Formula & Symmetry & Functional & Result & observed \\
\hline
tetragonal RhRuCaSi$_2$ & I-4m2, no. 119 & r²SCAN & energy above the ground-state hull 0.0 meV atom⁻¹; cohesive energy 5.56 eV per atom; density of states at the Fermi level 0.47 per eV per atom; bare Sommerfeld coefficient 5.50 mJ/(mol K²); density ρ 5.96 g/cm3 & - \\
TiMoMgC & P63mc & PBEsol+DMFT & Sommerfeld coefficient 6.480 mJ/(mol K²) & - \\
CaTaRh2 & P4/mmm & r²SCAN & energy above the ground-state hull 0.0 meV atom⁻¹; cohesive energy 5.76 eV per atom; density of states at the Fermi level 0.68 per eV per atom; bare Sommerfeld coefficient 6.40 mJ/(mol K²); density ρ 9.68 g/cm3; ΔE$_f$ with SOC -0.528 eV per atom & - \\
triclinic CoFe$_5$ & P-1, no. 2 & r²SCAN & energy above the ground-state hull 21 meV atom⁻¹; cohesive energy 4.74 eV per atom; density of states at the Fermi level 0.53 per eV per atom; bare Sommerfeld coefficient 7.56 mJ/(mol K²); density ρ 8.11 g/cm3 & - \\
monoclinic ZnNi$_3$ & C2/m, no. 12 & r²SCAN & energy above the ground-state hull 37 meV atom⁻¹; cohesive energy 3.95 eV per atom; density of states at the Fermi level 0.89 per eV per atom; bare Sommerfeld coefficient 8.40 mJ/(mol K²); density ρ 9.10 g/cm3 & - \\
orthorhombic CH$_3$LiO$_3$ (lithium formate monohydrate) & Pna2$_1$, no. 33 & r2SCAN+rVV10 & phonon entropy at 50 K 11.2 J/(mol K); phonon entropy at 100 K 34.4 J/(mol K); phonon entropy at 200 K 78.4 J/(mol K); phonon entropy at 298 K 113.6 J/(mol K); phonon entropy at 600 K 196.8 J/(mol K); phonon entropy at 1000 K 273.6 J/(mol K) & - \\
monoclinic TaMnCa$_2$O$_6$ & P2$_1$/m, no. 11 & r2SCAN+U & phonon entropy at 50 K 9 J/(mol K); phonon entropy at 100 K 43 J/(mol K); phonon entropy at 200 K 125 J/(mol K); phonon entropy at 298 K 197 J/(mol K); phonon entropy at 600 K 349 J/(mol K); phonon entropy at 1000 K 471 J/(mol K) & - \\
cubic Pd (palladium) & Fm-3m, no. 225 & PBEsol+DMFT & Sommerfeld coefficient 6.681 mJ/(mol K²) & Sommerfeld coefficient 9.9 mJ/(mol K²) (low-temperature heat capacity) \\